First-principles data

GeAs$_{2}$Te$_{4}$ (No. 166), tellurium vacancy, 6c site (0, 0, 0.13) by r2SCAN+rVV10 with HSE06 band edges (remark: further charges may be stable) => transition level (2+/0) above E$_{v}$ 0.27 eV, transition level (2+/0) below E$_{c}$ 0.17 eV
cubic antiperovskite Ca3GeO (Pm-3m), Ca vacancy by r2SCAN with HSE06 band edges => acceptor level (0/1-) above E$_{v}$ 0.00 eV, acceptor level (0/1-) below E$_{c}$ 0.48 eV, double acceptor level (1-/2-) above E$_{v}$ 0.01 eV, double acceptor level (1-/2-) below E$_{c}$ 0.47 eV
Sr$_{2}$ZnO$_{3}$ (No. 62), strontium vacancy, 4c site (0.22, 0.25, 0.95) by hybrid DFT (HSE06) => double donor level (2+/1+) above E$_{v}$ 0.18 eV, double donor level (2+/1+) below E$_{c}$ 4.12 eV
Sc2S3 (C2/m), S vacancy, site 4i at 0.26 0 0.76 by r2SCAN with HSE06 band edges (remark: further charges may be stable) => double donor level (2+/1+) above E$_{v}$ 1.86 eV, double donor level (2+/1+) below E$_{c}$ 0.06 eV, donor level (1+/0) above E$_{v}$ 1.90 eV, donor level (1+/0) below E$_{c}$ 0.01 eV
MgZnTe2 (I-42d), Mg vacancy by hybrid DFT (HSE06) (remark: further charges may be stable) => transition level (2+/0) above E$_{v}$ 0.43 eV, transition level (2+/0) below E$_{c}$ 2.36 eV, acceptor level (0/1-) above E$_{v}$ 0.76 eV, acceptor level (0/1-) below E$_{c}$ 2.03 eV, double acceptor level (1-/2-) above E$_{v}$ 0.85 eV, double acceptor level (1-/2-) below E$_{c}$ 1.94 eV
BeSiAsP (No. 9), oxygen at the phosphorus position by r2SCAN with HSE06 band edges => donor level (1+/0) above E$_{v}$ 1.04 eV, donor level (1+/0) below E$_{c}$ 0.67 eV, acceptor level (0/1-) above E$_{v}$ 1.25 eV, acceptor level (0/1-) below E$_{c}$ 0.46 eV
Cu$_{3}$POSe$_{3}$ (No. 8), hydrogen at an interstitial site by r2SCAN with HSE06 band edges => transition level (1+/1-) above E$_{v}$ 0.59 eV, transition level (1+/1-) below E$_{c}$ 0.68 eV
monoclinic zirconia (No. 14), oxygen self-interstitial neighboring hydrogen at an interstitial site by PBE0 => transition level (1-/3-) above E$_{v}$ 4.98 eV
Cu3In2GaSe6 (C2), interstitial H by hybrid DFT (HSE06) (remark: further charges may be stable) => transition level (1+/1-) above E$_{v}$ 0.92 eV, transition level (1+/1-) below E$_{c}$ 0.03 eV
ordered Hf$_{0.5}$Zr$_{0.5}$O$_{2}$ (No. 7), yttrium at the zirconium position neighboring tantalum at the hafnium position, ordered alloy structure by PBE0 => donor level (1+/0) above E$_{v}$ 0.85 eV, acceptor level (0/1-) above E$_{v}$ 5.16 eV
CaCu2S2 (P-3m1), interstitial S by hybrid DFT (HSE06) (remark: further charges may be stable) => transition level (0/2-) above E$_{v}$ 1.78 eV, transition level (0/2-) below E$_{c}$ 0.64 eV
Bi$_{3}$In$_{5}$S$_{12}$ (No. 12), bismuth vacancy, site multiplicity 4, Wyckoff letter i, coordinates 0.45, 0, 0.29 by hybrid DFT (HSE06) (remark: further charges may be stable) => transition level (1+/1-) above E$_{v}$ 0.99 eV, transition level (1+/1-) below E$_{c}$ 1.10 eV, transition level (1-/3-) above E$_{v}$ 0.99 eV, transition level (1-/3-) below E$_{c}$ 1.10 eV
Cd2TeSe (P-4m2), V on Cd's site by hybrid DFT (HSE06) => donor level (1+/0) above E$_{v}$ 0.75 eV, donor level (1+/0) below E$_{c}$ 0.60 eV
CaZnOS (calcium zinc oxysulfide) (No. 186), sulfur vacancy by r2SCAN with HSE06 band edges => transition level (2+/0) above E$_{v}$ 1.64 eV, transition level (2+/0) below E$_{c}$ 2.40 eV, acceptor level (0/1-) above E$_{v}$ 3.47 eV, acceptor level (0/1-) below E$_{c}$ 0.58 eV, double acceptor level (1-/2-) above E$_{v}$ 3.91 eV, double acceptor level (1-/2-) below E$_{c}$ 0.13 eV
Cu$_{6}$SnWSe$_{8}$ (No. 216), gadolinium at the copper position by DD-RSH-CAM (remark: further charges may be stable; 4f levels left out) => double donor level (2+/1+) above E$_{v}$ 0.43 eV, double donor level (2+/1+) below E$_{c}$ 1.03 eV, donor level (1+/0) above E$_{v}$ 0.98 eV, donor level (1+/0) below E$_{c}$ 0.47 eV
BaP$_{10}$ (No. 36), germanium at the phosphorus position, Wyck. 4a, frac. coords. 0 0.41 0.22 by DD-RSH-CAM => donor level (1+/0) above E$_{v}$ 0.67 eV, donor level (1+/0) below E$_{c}$ 1.36 eV, acceptor level (0/1-) above E$_{v}$ 0.85 eV, acceptor level (0/1-) below E$_{c}$ 1.19 eV
Y$_{3}$ScO$_{6}$ (No. 148), magnesium at the scandium position, Wyck. 3a, frac. coords. 0 0 0 by hybrid DFT (HSE06) => double donor level (2+/1+) above E$_{v}$ 0.04 eV, double donor level (2+/1+) below E$_{c}$ 6.15 eV, transition level (1+/1-) above E$_{v}$ 0.87 eV, transition level (1+/1-) below E$_{c}$ 5.31 eV
AsS (arsenic monosulfide) (No. 60), hydrogen at an interstitial site by r2SCAN+rVV10 with HSE06 band edges => transition level (1+/1-) above E$_{v}$ 0.81 eV, transition level (1+/1-) below E$_{c}$ 0.39 eV
PdTiO4 (I41md), O vacancy, site 8b at 0 0.3 0.5 by r2SCAN with HSE06 band edges (remark: further charges may be stable) => donor level (1+/0) above E$_{v}$ 1.41 eV, donor level (1+/0) below E$_{c}$ 0.75 eV
BaBiSbO$_{6}$ (No. 163), fluorine at the oxygen position by hybrid DFT (HSE06) (remark: further charges may be stable) => donor level (1+/0) above E$_{v}$ 2.52 eV, donor level (1+/0) below E$_{c}$ 0.84 eV, acceptor level (0/1-) above E$_{v}$ 2.84 eV, acceptor level (0/1-) below E$_{c}$ 0.52 eV
h-BN (P63/mmc), C on B's site next to Mg on B's site by DFT (r2SCAN) => donor level (1+/0) above E$_{v}$ 0.74 eV
CoSbS3 (Pnma), S vacancy, site 4c at 0.28 0.25 0.21 by hybrid DFT (HSE06) (remark: further charges may be stable) => acceptor level (0/1-) above E$_{v}$ 0.56 eV, acceptor level (0/1-) below E$_{c}$ 0.49 eV
KBi$_{2}$CuS$_{4}$ (No. 36), lead at the bismuth position, Wyck. 4a, frac. coords. 0 0.35 0.21 by r2SCAN with HSE06 band edges (remark: further charges may be stable) => acceptor level (0/1-) above E$_{v}$ 0.24 eV, acceptor level (0/1-) below E$_{c}$ 1.26 eV
ordered Ga$_{0.25}$Al$_{0.75}$Sb (No. 215), antimony vacancy by hybrid DFT (HSE06) => transition level (3+/1+) above E$_{v}$ 0.08 eV, transition level (3+/1+) below E$_{c}$ 1.05 eV, transition level (1+/1-) above E$_{v}$ 0.66 eV, transition level (1+/1-) below E$_{c}$ 0.47 eV
B1 magnesium oxide, oxygen vacancy neighboring aluminum at the magnesium position by hybrid DFT (HSE06) => triple donor level (3+/2+) above E$_{v}$ 2.26 eV, triple donor level (3+/2+) below E$_{c}$ 4.28 eV, double donor level (2+/1+) above E$_{v}$ 3.29 eV, double donor level (2+/1+) below E$_{c}$ 3.25 eV
orthorhombic Y2W3O12 (Pbcn), Nb on W's site, site 8d at 0.14 0.11 0.38 by r2SCAN with HSE06 band edges => double donor level (2+/1+) above E$_{v}$ 1.02 eV, double donor level (2+/1+) below E$_{c}$ 5.13 eV, transition level (1+/1-) above E$_{v}$ 1.61 eV, transition level (1+/1-) below E$_{c}$ 4.55 eV
cubic antiperovskite Ca$_{3}$PN, nitrogen vacancy by DD-RSH-CAM (remark: further charges may be stable; The perfect crystal gains by a distortion that a defect or a carrier set off in another calculation, so it is probably unstable at 0 K, and these numbers are for the undistorted form) => double donor level (2+/1+) above E$_{v}$ 0.92 eV, double donor level (2+/1+) below E$_{c}$ 0.93 eV, donor level (1+/0) above E$_{v}$ 1.85 eV, donor level (1+/0) below E$_{c}$ 0.00 eV
PtN$_{2}$S$_{2}$ (No. 12), silicon at the nitrogen position by hybrid DFT (HSE06) => donor level (1+/0) above E$_{v}$ 1.95 eV, donor level (1+/0) below E$_{c}$ 0.72 eV, acceptor level (0/1-) above E$_{v}$ 2.17 eV, acceptor level (0/1-) below E$_{c}$ 0.50 eV
wurtz-stannite AgCd$_{2}$GaS$_{4}$, antisite gallium on the cadmium sublattice by hybrid DFT (HSE06) (remark: further charges may be stable) => donor level (1+/0) above E$_{v}$ 2.19 eV, donor level (1+/0) below E$_{c}$ 0.03 eV
Cd3TeS2 (Fdd2), In on Cd's site, site 16b at 0.02 0.08 0.51 by r2SCAN+rVV10 with HSE06 band edges => donor level (1+/0) above E$_{v}$ 1.65 eV, donor level (1+/0) below E$_{c}$ 0.02 eV
Mg3CdTe4 (P-43m), Li on Cd's site by r2SCAN+rVV10 with HSE06 band edges (remark: further charges may be stable) => acceptor level (0/1-) above E$_{v}$ 0.59 eV, acceptor level (0/1-) below E$_{c}$ 2.17 eV
CdSnF$_{6}$ (No. 148), fluorine self-interstitial by hybrid DFT (HSE06) => donor level (1+/0) above E$_{v}$ 1.15 eV, donor level (1+/0) below E$_{c}$ 5.10 eV, acceptor level (0/1-) above E$_{v}$ 2.35 eV, acceptor level (0/1-) below E$_{c}$ 3.90 eV